HISS gives HfCrNaTe$_{4}$ in Cm (spins alternating (001) planes) (remark: doubtful: it includes the strain energy of another functional's geometry) an energy referenced to the state obtained from a ferromagnetic (FM) initial guess of -14.61 meV per Cr atom.
rev-vdW-DF2 gives CrW$_{2}$Te$_{4}$Se$_{2}$ in P3m1 (spins alternating (10-10) planes) (remark: doubtful: the cells may differ in a second way, such as a distortion that only some of them made, so their differences needn't come from the stated change) an energy referenced to the state obtained from a ferromagnetic (FM) initial guess of -269.3 meV per Cr atom.